Calculated properties

| crystal | space group | case | functional | result |
|---|---|---|---|---|
| Pb2CuO2BrCl | Cm, No. 8 | - | r2SCAN+rVV10 | hole effective mass at 12° from the a axis 0.83 m_0; effective mass of holes at 12° to the ab-plane normal 1.7 m_0; hole effective mass along the b axis 3.6 m_0 |
| La4Sc | R-3m, No. 166 | under an applied pressure of 2 GPa | DFT-PBEsol | lowest zone-centre optic mode frequency (negative when imaginary) 27.32 cm^-1 |